Within r2SCAN with HSE06 band edges, the Na/InAlAs2(110) interface (remark: this method failed a lab check: a barrier's change between two contacts on one III–V crystal; this method failed a lab check: a barrier's change between two nitrides or other such compounds on Si or Ge) is found to have a p-type Schottky barrier of 1.16 eV.

HfO2 with a crystalline Nb3Pd metal gate was studied in r2SCAN with HSE06 band edges (remark: a learned potential made the glass; doubtful), where its p-type Schottky barrier equals 3.929 eV.